| Formula | Symmetry | Method | Result |
|---|---|---|---|
| PbCsH$_3$ | Pm$\bar{3}$m, no. 221 | HSE06 with spin-orbit coupling | minimum direct gap minus fundamental gap from HSE06 with spin-orbit coupling 0.04 eV; spin–orbit lowering of the HSE06 gap E$_g$ -0.27 eV; HSE06 band gap without SOC 0.00 eV |
| CsMoO3F | P-421m | HSE06 with spin-orbit coupling | minimum direct gap minus fundamental gap from HSE06 with spin-orbit coupling 0.00 eV; spin–orbit lowering of the HSE06 gap E$_g$ 0.00 eV |